DFT results

| crystal | space group | theory | volume of the unit cell (hexagonal axes, 30 atoms) [Å³] |
|---|---|---|---|
| PuBO3 | No. 167 | DFT (r2SCAN) | 397.2 |